First-principles data

* NaIF4 (I4/mcm): r2SCAN meta-GGA calculated direct gap E_g^dir 3.25 eV, calculated E_gap with SO coupling 3.11 eV
* Cs3Cd2Br2Cl5 (I4/mmm): r²SCAN+rVV10 shifted to the HSE06 gap static refractive index n(0) 1.77, electronic dielectric constant 3.14, n at 589 nm 1.81, long-wavelength Δn 0.021, Δn(589 nm) 0.024, Abbe number (ν_d) 31
* KSn2I6 (C2/m): r²SCAN+rVV10 Drude plasma frequency 2.57 eV, RMS Fermi velocity 8.99 ×10⁵ m/s, product of electrical resistivity ρ and carrier mean free path λ 66.8 ×10⁻¹⁶ Ω m², smallest intraband plasma frequency 0.14 eV, maximum plasma energy ħω_p 4.44 eV, ρ × λ (best axis) 22.3 ×10⁻¹⁶ Ω m²
* YOF (P2_1/c), holes: HSE06 with spin–orbit coupling thermopower S with 1e+18 carriers/cm³ at 300 K 771 μV K⁻¹, thermopower S with 1e+19 carriers/cm³ at 300 K 573 μV K⁻¹, thermopower S with 1e+20 carriers/cm³ at 300 K 375 μV K⁻¹, thermopower S with 1e+21 carriers/cm³ at 300 K 182 μV K⁻¹
* Ba2LaSbO6 (R-3), Y replacing Ba: HSE06 hybrid DFT transition level (+/−) above E_v 4.27 eV, transition level (+/−) below E_c 1.59 eV
* Mg2ZnO3 (Ama2), neutral Mg interstitial, supercell of 24 atoms: DD-RSH-CAM calculated widest DOS gap near the Fermi level E_F 4.992 eV, calculated energy gap between occupied and unoccupied states 4.992 eV
* Y2P4O13 (C222_1), negative charge carriers (e⁻): r²SCAN with spin–orbit coupling thermopower S with 1e+18 carriers/cm³ at 300 K -419 μV K⁻¹, thermopower S with 1e+19 carriers/cm³ at 300 K -227 μV K⁻¹, thermopower S with 1e+20 carriers/cm³ at 300 K -78 μV K⁻¹
* ZnSnAs2(101)/Li2O(111) interface: r²SCAN+rVV10 with HSE06 band edges valence band offset (ZnSnAs2 relative to Li2O) 1.53 eV, conduction band offset (ZnSnAs2 relative to Li2O) -4.49 eV
* GaOF (Pmmn): r²SCAN+rVV10 O NQCC (absolute value) 2.69 MHz, highest nuclear quadrupole resonance frequency of oxygen 0.802 MHz, F-site V_zz 9.59 ×10²¹ V/m², quadrupole asymmetry parameter for fluorine 0.91
* Sc3CoGa (Fmmm): r2SCAN meta-GGA density of states at the Fermi energy 0.74 per eV per atom
* SrCu4Ag (Cmmm): r2SCAN meta-GGA elastic shear modulus 33 GPa, Young's modulus (Y) 88 GPa
* InSn2Bi (I-42d): r²SCAN+rVV10 real part of the relative permittivity at 633 nm 12, Im(ε) at 633 nm 15
* Ba2PbGe2O7(10-1) surface (P-1): r²SCAN+rVV10 specific surface energy 0.56 J m⁻²
* RbNaTiF6 (P312): r2SCAN meta-GGA energy above the hull (EAH) 21 meV/atom, cohesive energy per atom 4.79 eV atom⁻¹, ρ 2.80 g/cm³
* MnRhPt6 (Fm-3m): r2SCAN meta-GGA elastic shear modulus 88.8 GPa, Young's modulus (Y) 238 GPa, ν 0.34, ρ 18.5 g/cm³, bulk modulus under hydrostatic loading 250 GPa, universal elastic anisotropy (A_U) 0.24
* Zn8Ga4TaSb3N16 (P1): r2SCAN meta-GGA ρ 6.57 g/cm³, energy relative to the most stable decomposition products 26 meV/atom, cohesive energy per atom 3.87 eV atom⁻¹